Calculations on Ca2MnOsO6 (P21/c) with r²SCAN+U yield a conventional cell volume of 227.4 Å³ and a number of formula units Z of 2.